PET-MAD-S 1.6 (machine-learned potential) predicts that fluorite CaF2 has a volume of the conventional unit cell of 162.0 Å³ and a number of atoms in the cell of 12.

HSE06+D3(BJ) gives GaSeH in P1 a volume of the conventional unit cell (Z = 2) of 121.9 Å³ and a volume per atom of 20.31 Å³.

r2SCAN meta-GGA gives Zr4HgC2Bi in P-6m2 a volume of the conventional unit cell of 147.3 Å³, a number of atoms in the cell of 8 and a volume per atom of 18.42 Å³.

r2SCAN meta-GGA gives Mg2RhAlIn2 in C2/m a volume of the conventional unit cell of 234.3 Å³, a number of formula units Z of 2 and a volume per atom of 19.52 Å³.

MACE-MPA-0 (machine-learned potential) predicts that ScGaAl2O6 in P-3m1 has a volume of the conventional unit cell of 102.6 Å³ and a number of atoms in the cell of 10.

HSE06 hybrid DFT predicts that CdV2O4 in Cmcm (remark: not the ground state; doubtful: it relaxed to a cell whose proportions differ from the given one's by over 8%) has a volume of the conventional unit cell of 296.2 Å³ and a number of atoms in the cell of 28.

DFT-LDA predicts that Ag2Ga2S3Se in C2 has a volume of the conventional unit cell of 337.0 Å³, a number of atoms in the cell of 16 and a volume per atom of 21.06 Å³.

DFT (PBE) predicts that PbZn4S5 in I4/mmm has a volume of the conventional unit cell of 383.1 Å³ and a number of atoms in the cell of 20.